Within DFT-PBEsol, Ba3GeO5 [P-43m, No. 215] (remark: without LO-TO splitting) is found to have a highest optical phonon frequency at Γ of 718 cm-1. Within DFT (r2SCAN), Sc4C2BiP [P-6m2] is found to have a calculated bandgap of 0.00 eV. VSeI [I-4m2, No. 119] was studied in r2SCAN+rVV10, where its electron effective mass equals 23.00 m₀. Within hybrid DFT (HSE06), Mn3Ba3N5 [P-1, No. 2] is found to have a calculated bandgap of 1.08 eV. WV3Zr2 [R-3m, No. 166] was studied in DFT (r2SCAN), where its EFG Vzz (Zr) equals 5.70 ×10²¹ V/m², its quadrupole asymmetry parameter for zirconium equals 0.08, its size of the Zr NMR quadrupolar coupling CQ equals 24.3 MHz, its highest Zr NQR frequency equals 7.27 MHz, its EFG Vzz (V) equals 1.75 ×10²¹ V/m² and its quadrupole asymmetry parameter for vanadium equals 0.63. Within DFT (r2SCAN), WNb3(010) surface [Cmmm, No. 65] is found to have a vacuum work function of 4.60 eV. LaGeO6P [Pc, No. 7] was studied in r2SCAN+rVV10, where its mean atomic volume equals 11.5 Å3/atom. FePd5Au2 [I4/mmm] was studied in r2SCAN + spin-orbit coupling, where its magnetocrystalline anisotropy coefficient equals -0.78 MJ/m³, its MAE equals -0.60 meV per magnetic atom and its spin-only magnetisation equals 0.41 T. Within DFT (r2SCAN), CrMo4W [P4/mmm, No. 123] is found to have a real part of the relative permittivity at 633 nm of 2.7 and an imaginary part of the relative permittivity at 633 nm of 30. InTe2 [Cmcm, No. 63] was studied in r2SCAN+rVV10, where its mean net atomic charge of In from Bader analysis equals 0.87 e and its mean net atomic charge of Te from Bader analysis equals -0.44 e. Within r2SCAN+rVV10, AgCs2SbCl6 double perovskite [Fm-3m, No. 225] is found to have an electron DOS effective mass of 0.93 m₀, a Nc at 300 K of 2.2e+19 per cm³, an energy separation between the two lowest conduction bands of 1.87 eV, a mh* of 0.42 m₀, a hole density-of-states effective mass of 1.1 m₀ and a valence band effective density of states Nv at 300 K of 3e+19 per cm³. CB electrons in AuRbF4 [I4/mcm, No. 140] was studied in r2SCAN + spin-orbit coupling (remark: The electrons are so heavy that they may hop rather than move in bands, which the calculation assumes), where its maximum power factor divided by relaxation time at 300 K equals 8.6 ×10¹⁰ W/(m K² s), its maximum power factor divided by relaxation time at 600 K equals 7.5 ×10¹⁰ W/(m K² s) and its maximum power factor divided by relaxation time at 900 K equals 5.8 ×10¹⁰ W/(m K² s). Te_{i} in Be5Te3Se2 [I-4m2, No. 119] was studied in r2SCAN with HSE06 band edges (remark: further charges may be stable), where its (2+/0) defect level above the top of the valence band equals 0.22 eV and its (2+/0) defect level below the bottom of the conduction band equals 2.44 eV. Within MACE-MPA-0 (machine-learned potential), Ga5N2P2As [Imm2] (remark: without LO-TO splitting) is found to have a highest optical phonon frequency at Γ of 412 cm-1. Sn2Au2MgSr [P-3m1, No. 164] was studied in rev-vdW-DF2, where its mean atomic volume equals 24.0 Å3/atom. Within r2SCAN+rVV10 shifted to the HSE06 gap, C26H18Cl6FeN10S2 [P-1, No. 2] is found to have a refractive index at 589 nm in a direction 34° from the b axis of 1.79, a refractive index (589 nm, 36° from c) of 2.06 and a n (λ = 589 nm, E at 52° to a) of 2.18. In2CoSc3 [P4/mmm, No. 123] (under an applied pressure of 10 GPa) was studied in DFT (r2SCAN), where its total magnetic moment per atom equals 0.06 μ_B/atom. Zr3SbN [Cmcm, No. 63] was studied in DFT (r2SCAN), where its size of the N NMR quadrupolar coupling CQ equals 0.732 MHz and its highest N NQR frequency equals 0.691 MHz. ZrSe [Cmcm, No. 63] was studied in mBEEF, where its mean atomic volume equals 19.7 Å3/atom. Y4NO3 [Pm-3m] was studied in SevenNet-0 (machine-learned potential), where its E_form equals -2.54 eV/atom. Within DFT (r2SCAN), Co2VGa [Fm-3m] is found to have an incompressibility K of 211 GPa. Within DFT (r2SCAN), Be2BO3I [R-3c, No. 167] is found to have a B 2p orbital occupancy per atom of 1.0, a B 2p-band center vs. VBM (occupied states) of -7.68 eV, an O 2p orbital occupancy per atom of 5.0, an O 2p-band center vs. VBM (occupied states) of -6.43 eV, an I 5p orbital occupancy per atom of 5.3 and an I 5p-band center vs. VBM (occupied states) of -1.21 eV. Lu3MgO [Pm-3m, No. 221] was studied in DFT-PBEsol, where its lowest ω_opt(Γ) (< 0 if imaginary) equals 98.34 cm-1. Within TM, WNb5 [Cmmm, No. 65] is found to have an average DOS within approximately ±0.2 eV of the Fermi level of 1.240 states/eV per atom. CB electrons in Zn3MgSe4 [P-43m, No. 215] was studied in r2SCAN + spin-orbit coupling, where its absolute Seebeck coefficient S(T = 300 K) at doping level N = 1e+18 cm⁻³ equals -252 μV/K, its absolute Seebeck coefficient S(T = 300 K) at doping level N = 1e+19 cm⁻³ equals -93 μV/K and its absolute Seebeck coefficient S(T = 300 K) at doping level N = 1e+20 cm⁻³ equals -24 μV/K. Cd4ZnSe5 [I-4, No. 82] was studied in DFT (LDA), where its mean atomic volume equals 26.6 Å3/atom. Cu2Sc2STe3 [C2] (+0.5% biaxial strain in the (100) plane) was studied in PET-OMat-S+D3(BJ) (machine-learned potential), where its mean atomic volume equals 22.3 Å3/atom. Within DFT (r2SCAN), Ga2RhMg3 [Immm, No. 71] (uniaxial strain ∥ [100]: +2%, transverse dimensions constant) is found to have a lowest ω_opt(Γ) (< 0 if imaginary) of 84.41 cm-1. Within DFT (r2SCAN), Ga4AgCu3La2 [P-4m2, No. 115] is found to have a reflectivity at 450 nm of 50 %, a reflectivity at 550 nm of 56 %, a reflectivity at 633 nm of 59 % and a reflectivity at 650 nm of 61 %. Al2CaSi6O16 [P1, No. 1] was studied in DFT (r2SCAN) (remark: signs depend on the cell's orientation), where its piezoelectric stress constant (e31) equals 0.13 C/m², its piezoelectric stress constant (e32) equals 0.19 C/m², its piezoelectric stress constant (e33) equals 0.01 C/m², its piezoelectric stress constant (e34) equals 0.01 C/m², its piezoelectric stress constant (e35) equals 0.10 C/m² and its piezoelectric stress constant (e36) equals 0.07 C/m². Within hybrid DFT (HSE06), Sc_{Zr} in 1T-ZrS2 [P-3m1, No. 164] is found to have a (0/−) defect level above the top of the valence band of 0.02 eV and a (0/−) defect level below the bottom of the conduction band of 1.69 eV. Ti2W [P-3m1] was studied in DFT (r2SCAN) (remark: The state that began with all its spins parallel has lost its moments, and lies 10.0 meV per spin above this order in r2SCAN, which is far less than parallel spins do in the model. So its spins don't follow the model, and none of these values can be relied on), where its Neel temperature equals 222 K, its magnetic transition temperature (MFA) equals 280 K, its paramagnetic Curie–Weiss temperature equals 75 K, its energy span of the magnon dispersion equals 301 meV and its maximum magnon propagation speed equals 59 km s⁻¹.